Calculated properties

Compound  Space group  Case  experimental value  Theory  Remark  Result
Ga₂InRh₅Ca₂  #127  -  -  DFT-r2SCAN  -  ε′(633 nm) -2.9; imaginary part of the dielectric function at 633 nm 18
P6̄m2 InSe(0001)/P4/mmm K₂PdCl₄(100) heterojunction  -  -  -  r2SCAN+rVV10 with HSE06 band edges  -  valence-band edge of InSe above that of K₂PdCl₄ 0.47 eV; conduction-band edge of InSe above that of K₂PdCl₄ -1.48 eV
F4̄3m AlP(110)/F4̄3m GaP(110) heterojunction  -  -  the interface of AlP with GaP (zincblende): valence band offset 0.55 eV (GaP's edge is the higher)  DFT-HSE06  -  valence-band edge of AlP above that of GaP -0.58 eV
Sn₃AlPd₄Ca₂  #115  -  -  DFT-r2SCAN  -  energy width ΔE of the hyperbolic window 0.00 eV; mean imaginary dielectric constant ε₂ due to interband transitions at wavelengths of 800 to 2500 nm 34
Ti₆CO₃N₂  #12  -  -  DFT-r2SCAN  -  unscreened Drude plasma energy 5.90 eV; minimum Drude plasma frequency over polarization directions 2.85 eV; lowest plasmon energy ħω_pl 12.61 eV; Q_LSP (−ε′/ε″) at 633 nm 0.35; solar absorptivity of the opaque material 32 %; visible light transmittance of a 10 nm film 29 %
Cu₃Pd₄Sb  #51  -  -  DFT-HSE06  -  calculated fundamental gap including spin–orbit effects 0.00 eV
Zr₃SiO₈  #121  point defect Zr_{Si}, in the growth that favours it most  -  r2SCAN with HSE06 band edges  further charges may be stable  midgap formation energy 0.43 eV
Sc₁₀Sb₃As₅Se₂  #6  -  -  BEEF-vdW  -  density of electronic states g(E) within roughly 0.4 eV on either side of the Fermi level 0.315 states/eV per atom
ordered SrS₀.₂₅Se₀.₇₅  #65  -  -  DFT-r2SCAN  -  E_form -2.40 eV/atom
PtMo₄Ta₅  #123  -  -  DFT-r2SCAN  -  Ta 5d projected DOS at the Fermi level (states/eV per Ta atom) 0.43; Mo 4d projected DOS at the Fermi level (states/eV per Mo atom) 0.52; Pt 5d projected DOS at the Fermi level (states/eV per Pt atom) 0.34
SnHgS  #156  holes  -  r2SCAN + SOC  The undoped crystal's own electrons and holes change the coefficient by 10 μV/K or more up to 10¹⁹ per cm³ at 600 K and up to 10¹⁹ at 900 K, and the second set's often at heavier doping and lower temperature too. Those values, of which some even have their sign reversed, hang on the gap, and on giving electrons and holes the same relaxation time. r2SCAN usually makes a gap too narrow. HSE06 gives these bands a gap of 0.62 eV  absolute Seebeck coefficient S(T = 600 K) at doping level N = 1e+18 cm⁻³ 99 μV/K; absolute Seebeck coefficient S(T = 600 K) at doping level N = 1e+19 cm⁻³ 374 μV/K; absolute Seebeck coefficient S(T = 600 K) at doping level N = 1e+20 cm⁻³ 204 μV/K; absolute Seebeck coefficient S(T = 600 K) at doping level N = 1e+21 cm⁻³ 57 μV/K
RhNiAs₄  #14  -  -  DFT-r2SCAN  -  reflectance at 450 nm 58 %; reflectance at 550 nm 57 %; reflectance at 633 nm 55 %; reflectance at 650 nm 55 %
Al₃.₅Ir₀.₅C₃  #166  randomly substituted solid solution  -  DFT-r2SCAN  -  E_mix 86.4 meV per atom; mixing enthalpy interaction parameter 1.382 eV per shared site; net spin magnetic moment per atom 0.00 Bohr magnetons per atom; density ρ 4.59 g/cm³; V/V_Vegard − 1 1.1 %
BiPtAlO6  P-31c  at 300 K  -  DFT-r2SCAN  -  median mean free path of heat-carrying phonons 99 nm; median phonon group velocity (heat-carrying modes) 3.2 km/s; κ-weighted median phonon relaxation time 27 ps
ZrHfSi  #46  -  -  DFT-r2SCAN  -  magnitude of the Zr quadrupole coupling constant 13.5 MHz; highest ν_NQR(Zr) 3.91 MHz; electric field gradient Vzz at Si 4.53 ×10²¹ V/m²; Si quadrupolar asymmetry parameter ηQ 0.00
Ni₆LaNaO₈  #148  -  -  PBE+U  -  length of lattice vector a 8.142 Å; lattice parameter c 9.813 Å
ordered Bi₂Te₂.₅Se₀.₅  #12  -  -  HSE06 + SOC  -  largest principal value of the undoped σ/τ tensor at 300 K 45 ×10¹⁸ per Ω m s; largest principal value of the undoped σ/τ tensor at 600 K 49 ×10¹⁸ per Ω m s; largest principal value of the undoped σ/τ tensor at 900 K 55 ×10¹⁸ per Ω m s; undoped electrical conductivity over relaxation time along the second principal axis at 300 K 24 ×10¹⁸ per Ω m s; undoped electrical conductivity over relaxation time along the second principal axis at 600 K 31 ×10¹⁸ per Ω m s; undoped electrical conductivity over relaxation time along the second principal axis at 900 K 39 ×10¹⁸ per Ω m s
tetragonal lanthanum orthovanadate  -  point defect Cl_{O}  -  r2SCAN with HSE06 band edges  -  zero-phonon transition energy for hole capture by the q = 0 defect 3.14 eV; relaxation energy E_rel (hole capture, initial charge 0) 0.98 eV; mean energy of the phonons coupled to hole capture by a centre of charge 0 79 meV; luminescence band maximum for radiative capture of a hole by the defect with charge 0 2.16 eV; emission linewidth at 300 K for hole capture by the 0 charge state 0.69 eV
SnCaTeO₆  #149  -  -  PET-MAD-S 1.6 (machine-learned potential)  -  elastic stiffness c44 45.80 GPa; polycrystalline Poisson's ratio ν (Hill average) 0.277; polycrystalline P-wave velocity 5.832 km/s; shear sound speed (polycrystalline) 3.239 km/s; Debye characteristic temperature from elastic data 451.0 K
SnRh₂Sr  #194  -  -  DFT-r2SCAN  -  energy width ΔE of the hyperbolic window 0.00 eV; mean imaginary dielectric constant ε₂ due to interband transitions at wavelengths of 800 to 2500 nm 36
In₂AgSr₃Ba₃  #189  -  -  DFT-r2SCAN  -  calculated E_gap 0.00 eV
In₅CuCa  #123  -  -  DFT-r2SCAN  -  E_form -0.25 eV/atom
MoSbO₅  #9  -  -  r2SCAN+rVV10  -  E_form -1.77 eV/atom
Pt₄La₂Si₃Sb  #115  -  -  DFT-r2SCAN  -  absorptive part of the interband relative permittivity at 3 eV 8.8; absorptive part of the interband relative permittivity at 5 eV 8.6